[r2SCAN] wolframite InTaO4 (P2/c): constant-volume heat capacity (Cv, 50 K) = 17.4 J/(mol K), constant-volume heat capacity (Cv, 100 K) = 46.8 J/(mol K), constant-volume heat capacity (Cv, 200 K) = 89.4 J/(mol K), constant-volume heat capacity (Cv, 298 K) = 112.8 J/(mol K), constant-volume heat capacity (Cv, 600 K) = 138.0 J/(mol K), constant-volume heat capacity (Cv, 1000 K) = 145.2 J/(mol K)
[PET-OMAD-S (machine-learned potential)] Sc4Sb3As (Pm-3m) (remark: doubtful: differences from other cells or methods may come from unequal k-meshes, smearings or other settings): mean coefficient of linear thermal expansion at room temperature = 10.98 ppm/°C, Grüneisen parameter at room temperature = 1.437, isobaric heat capacity at room temperature = 191.84 J/(mol K), S(298.15 K) = 279.92 J/(mol K)
[r2SCAN] Eu3LaSi4 (Pmm2): energy above the ground-state hull = 0.0 meV atom⁻¹, atomization energy per atom = 4.36 eV/atom, total DOS at the Fermi energy = 0.59 per eV per atom, Sommerfeld constant without mass enhancement = 11.04 mJ/(mol K²), volumetric mass density = 5.83 g/cm³
[r2SCAN] TlSc3B4O12 (R32): constant-volume heat capacity (Cv, 50 K) = 42 J/(mol K), constant-volume heat capacity (Cv, 100 K) = 124 J/(mol K), constant-volume heat capacity (Cv, 200 K) = 246 J/(mol K), constant-volume heat capacity (Cv, 298 K) = 318 J/(mol K), constant-volume heat capacity (Cv, 600 K) = 424 J/(mol K), constant-volume heat capacity (Cv, 1000 K) = 468 J/(mol K)
[r²SCAN+U] FeCoF4 (P2_1/c): vibrational entropy at 50 K = 8.4 J/(mol K), vibrational entropy at 100 K = 36.6 J/(mol K), vibrational entropy at 200 K = 96.6 J/(mol K), vibrational entropy at 298 K = 144.0 J/(mol K), vibrational entropy at 600 K = 240.6 J/(mol K), vibrational entropy at 1000 K = 315.0 J/(mol K)
[r2SCAN] Mo4W4V (Fmmm): energy above the ground-state hull = 7 meV atom⁻¹, atomization energy per atom = 6.61 eV/atom, total DOS at the Fermi energy = 0.39 per eV per atom, Sommerfeld constant without mass enhancement = 8.37 mJ/(mol K²), volumetric mass density = 13.94 g/cm³, formation energy E_f calculated with spin–orbit coupling (SOC) = -0.042 eV/atom
[r2SCAN] ReWTi (Cmcm): energy above the ground-state hull = 0.0 meV atom⁻¹, atomization energy per atom = 7.09 eV/atom, total DOS at the Fermi energy = 0.39 per eV per atom, Sommerfeld constant without mass enhancement = 2.76 mJ/(mol K²), volumetric mass density = 15.06 g/cm³, formation energy E_f calculated with spin–orbit coupling (SOC) = -0.339 eV/atom
[a learned potential, harmonic, at constant volume, on a structure that the potential relaxed and DFT didn't] double perovskite MgLa2GeO6: harmonic heat capacity at 298 K by a learned potential = 191 J/(mol K)
[PBEsol+DMFT] TaCo2Al5 (I4/mmm), (100) surface, 5.8 Å film: electronic specific heat coefficient Cel/T = 31.008 mJ/(mol K²)
[r2SCAN] MgAu3Sn (Pmmn): energy above the ground-state hull = 67 meV atom⁻¹, atomization energy per atom = 3.33 eV/atom, total DOS at the Fermi energy = 0.31 per eV per atom, Sommerfeld constant without mass enhancement = 3.65 mJ/(mol K²), volumetric mass density = 12.2 g/cm³, formation energy E_f calculated with spin–orbit coupling (SOC) = -0.286 eV/atom
[r²SCAN+rVV10] Y5Sb4S (Immm): energy above the ground-state hull = 27 meV atom⁻¹, atomization energy per atom = 5.16 eV/atom, total DOS at the Fermi energy = 0.23 per eV per atom, Sommerfeld constant without mass enhancement = 5.3 mJ/(mol K²), volumetric mass density = 5.74 g/cm³, formation energy E_f calculated with spin–orbit coupling (SOC) = -1.559 eV/atom
[r2SCAN] Co12Ca2As7 (P-6): energy above the ground-state hull = 44 meV atom⁻¹, atomization energy per atom = 4.16 eV/atom, total DOS at the Fermi energy = 0.26 per eV per atom, Sommerfeld constant without mass enhancement = 12.8 mJ/(mol K²), volumetric mass density = 7.79 g/cm³
[PBEsol+DMFT] TaZr2MoP4 (Pmm2): electronic specific heat coefficient Cel/T = 13.144 mJ/(mol K²)
[r2SCAN] MnCuS2 (I-42d): energy above the ground-state hull = 14 meV atom⁻¹, atomization energy per atom = 3.95 eV/atom, total DOS at the Fermi energy = 0.45 per eV per atom, Sommerfeld constant without mass enhancement = 4.24 mJ/(mol K²), volumetric mass density = 4.00 g/cm³
[r2SCAN] Zn2SiO4-V: constant-volume heat capacity (Cv, 50 K) = 15.4 J/(mol K), constant-volume heat capacity (Cv, 100 K) = 49.0 J/(mol K), constant-volume heat capacity (Cv, 200 K) = 98.0 J/(mol K), constant-volume heat capacity (Cv, 298 K) = 126.0 J/(mol K), constant-volume heat capacity (Cv, 600 K) = 158.2 J/(mol K), constant-volume heat capacity (Cv, 1000 K) = 168.0 J/(mol K) [experimental value: Zn2SiO4 (phenakite type, R-3): heat capacity = 123.4 J/(mol K)]
[r2SCAN] PdY4C2 (Cmcm): energy above the ground-state hull = 79 meV atom⁻¹, atomization energy per atom = 5.61 eV/atom, total DOS at the Fermi energy = 0.64 per eV per atom, Sommerfeld constant without mass enhancement = 10.64 mJ/(mol K²), volumetric mass density = 5.65 g/cm³
[PBEsol+DMFT] Ir2Nb (P-1): electronic specific heat coefficient Cel/T = 5.745 mJ/(mol K²)
[r²SCAN, harmonic, at constant volume] RhZr4N2 (I4/mmm): isochoric heat capacity at 298 K from r2SCAN harmonic lattice dynamics = 151.2 J/(mol K)
[PBEsol+DMFT] CoIr2Zr (P4/mmm): electronic specific heat coefficient Cel/T = 11.660 mJ/(mol K²)
[PBEsol+DMFT] VTiHfTe6 (P3m1): electronic specific heat coefficient Cel/T = 30.087 mJ/(mol K²)
[r2SCAN] SrBa3Si2 (Pmc2_1): vibrational entropy at 50 K = 56.4 J/(mol K), vibrational entropy at 100 K = 126.0 J/(mol K), vibrational entropy at 200 K = 217.8 J/(mol K), vibrational entropy at 298 K = 274.8 J/(mol K), vibrational entropy at 600 K = 378.0 J/(mol K), vibrational entropy at 1000 K = 454.2 J/(mol K)
[PBEsol+DMFT] ZnCuIrRu (F-43m), lattice parameters set to FeIrCuZn values: electronic specific heat coefficient Cel/T = 7.848 mJ/(mol K²)
[ab initio molecular dynamics (r²SCAN, at a learned potential's melting point)] Pd4Ho3Ge4 (Immm): melting enthalpy ΔHm from first-principles molecular dynamics = 273 kJ/mol, volume expansion on melting ΔV/Vs = 6.3 %, volume of the solid at the calculated melting point from ab initio molecular dynamics = 19.71 Å^3/atom, melt density from ab initio molecular dynamics at the calculated melting temperature = 8.72 g/cm³, atom-averaged self-diffusivity of the melt at the predicted melting point from first-principles molecular dynamics = 1.3 10⁻⁵ cm²/s, liquid-phase Fermi-level DOS from first-principles molecular dynamics at the computed melting point = 0.46 per eV and atom
[r2SCAN] RhW3Ta4 (Pmmm): energy above the ground-state hull = 20 meV atom⁻¹, atomization energy per atom = 7.86 eV/atom, total DOS at the Fermi energy = 0.55 per eV per atom, Sommerfeld constant without mass enhancement = 10.32 mJ/(mol K²), volumetric mass density = 17.26 g/cm³, formation energy E_f calculated with spin–orbit coupling (SOC) = -0.216 eV/atom
[PBEsol+DMFT] Mn2C (Pnnm), [010] axis strained uniaxially by +1.6%: electronic specific heat coefficient Cel/T = 24.279 mJ/(mol K²)
[r2SCAN] SrCu2P2 (P4/nmm): energy above the ground-state hull = 36 meV atom⁻¹, atomization energy per atom = 3.90 eV/atom, total DOS at the Fermi energy = 0.34 per eV per atom, Sommerfeld constant without mass enhancement = 4.00 mJ/(mol K²), volumetric mass density = 5.47 g/cm³
[r²SCAN+U] AmMn2Sr3O8 (Amm2): energy above the ground-state hull = 26 meV atom⁻¹, total DOS at the Fermi energy = 0.16 per eV per atom, Sommerfeld constant without mass enhancement = 5.2 mJ/(mol K²), volumetric mass density = 6.77 g/cm³, formation energy E_f calculated with spin–orbit coupling (SOC) = -2.801 eV/atom
[r2SCAN] In2IrLa6 (P-62m): energy above the ground-state hull = 50 meV atom⁻¹, atomization energy per atom = 4.48 eV/atom, total DOS at the Fermi energy = 1.09 per eV per atom, Sommerfeld constant without mass enhancement = 23.13 mJ/(mol K²), volumetric mass density = 7.21 g/cm³, formation energy E_f calculated with spin–orbit coupling (SOC) = -0.534 eV/atom
[r²SCAN, harmonic, at constant volume] CrTiN2 (I41/amd): isochoric heat capacity at 298 K from r2SCAN harmonic lattice dynamics = 73.6 J/(mol K)
[r2SCAN] PrO (Fm-3m): energy above the ground-state hull = 56 meV atom⁻¹, total DOS at the Fermi energy = 0.39 per eV per atom, Sommerfeld constant without mass enhancement = 1.86 mJ/(mol K²), volumetric mass density = 7.91 g/cm³
[r2SCAN] La3BC2Br2 (Pnma): energy above the ground-state hull = 0.0 meV atom⁻¹, atomization energy per atom = 5.69 eV/atom, total DOS at the Fermi energy = 0.16 per eV per atom, Sommerfeld constant without mass enhancement = 3.04 mJ/(mol K²), volumetric mass density = 5.69 g/cm³
[PBEsol+DMFT] Ba2Mo2CO5 (P4/mmm): electronic specific heat coefficient Cel/T = 11.88 mJ/(mol K²)